DFT results

We ran r2SCAN on Ti3Cr5 (Im-3m) (remark: doubtful) and found that its volume of the conventional unit cell is 230.7 Å³, its number of atoms in the cell is 16 and its volume per atom is 14.42 Å³.
We ran HSE06 on KTlO (C2/m) and found that its unit cell volume (12 atoms) is 287.4 Å³.
When behierite (BTaO4) is calculated with SevenNet-l3i5 (machine-learned potential), the volume of the unit cell (24 atoms) is 217.8 Å³ and the volume per atom is 9.074 Å³.
We ran r2SCAN on Mn2ZrS4 (P4122) and found that its unit cell volume (28 atoms) is 586.0 Å³.
When RhAl (rhodium aluminide) (Cmme) is calculated with PET-OMAD-S (machine-learned potential), the unit cell volume (Z = 8) is 218.3 Å³.
We ran PBE+D3(BJ) on wurtzite zinc telluride and found that its unit cell volume is 114.1 Å³ and its number of formula units Z is 2.
When Zr2Ni (I4/mcm) is calculated with PBEsol, the conventional cell volume is 211.9 Å³ and the number of atoms in the cell is 12.
We ran PBEsol on Ti3Ag3Au (Cmmm) and found that its unit-cell volume (28 atoms) is 459.1 Å³.
When In5AlAs2Sb4 (P3m1) is calculated with PET-OMAD-S (machine-learned potential), the unit cell volume (Z = 1) is 377.3 Å³.
When Hg2SSe (Pmn21) is calculated with PBEsol, the unit-cell volume (8 atoms) is 216.3 Å³.
We ran r²SCAN+D3(BJ)-ATM on Sr2Ag4Ga2SnSi (C2) and found that its cell volume V is 441.7 Å³ and its number of formula units Z is 2.
When Mg3NbAu4 (P4/mmm) is calculated with PET-MAD-S 1.6 (machine-learned potential), the volume of the conventional unit cell (Z = 1) is 139.6 Å³.
We ran PET-MAD-S 1.6+D3(BJ) (machine-learned potential) on Ge3SSe5 (P31m) and found that its unit cell volume (Z = 1) is 199.6 Å³.
When Ca2Pt (P-62m) is calculated with r2SCAN, the unit-cell volume (Z = 3) is 231.5 Å³.
We ran PBEsol on Al4P3Bi (R3m) and found that its unit cell volume (hexagonal axes) is 546.1 Å³, its number of atoms in the cell is 24 and its volume per atom is 22.75 Å³.
When KRbAuBr3Cl (Pm) is calculated with r2SCAN, the unit-cell volume (7 atoms) is 243.2 Å³.